Computed values

crystal, space group, method, result
Ag2CuSn, "Pmn2_1, orthorhombic", PET-MAD-S 1.6 (machine-learned potential), unit cell volume (8 atoms) 138.0 Å³
Zr2AuAg, "P4mm, tetragonal", SevenNet-0 (machine-learned potential), unit cell volume 81.02 Å³; number of atoms in the cell 4
Tl2Zn3Te4, "C2/c, monoclinic", r²SCAN, unit cell volume 1057 Å³; number of atoms in the cell 36
B2 RuGa, "Pm-3m, cubic", r²SCAN, unit cell volume 26.96 Å³; number of formula units Z 1; volume per atom 13.48 Å³
3R-WS2, R3m, PET-OMAD-S+D3(BJ) (machine-learned potential), "unit cell volume (hexagonal axes, Z = 3) 148.1 Å³"
Sr, "Fm-3m, cubic", GGA-PBE, unit cell volume (4 atoms) 219.4 Å³
SbSe2, "C2/m, monoclinic", r²SCAN+rVV10, unit cell volume (Z = 4) 340.4 Å³
Sc2Mn3Zn2Cd2, "Fmm2, orthorhombic", GGA-PBEsol, unit cell volume (36 atoms) 550.4 Å³
Zr4LiAg, "P4/mmm, tetragonal", GGA-PBEsol, unit cell volume 123.8 Å³; number of formula units Z 1; volume per atom 20.63 Å³
Ca2ZrPdO6, Fm-3m, r²SCAN, unit cell volume 504.6 Å³; number of atoms in the cell 40
Ba2IrO4, "I4/mmm, tetragonal", r²SCAN, unit cell volume (14 atoms) 214.8 Å³
RuNi, P3m1, GGA-PBEsol, unit cell volume (Z = 3) 72.40 Å³; volume per atom 12.07 Å³
CaGa3Al4, "P4/mmm, tetragonal", PET-OMat-S (machine-learned potential), unit cell volume (Z = 1) 161.5 Å³
C14H4Br10, "P-1, triclinic", HSE06+D3, unit cell volume 522.6 Å³; number of formula units Z 1
Li7Ag2, "P-31m, trigonal", r²SCAN, unit cell volume (9 atoms) 158.3 Å³
CoPt2Ni, "P3m1, trigonal", GGA-PBEsol, unit cell volume (4 atoms) 52.36 Å³; volume per atom 13.09 Å³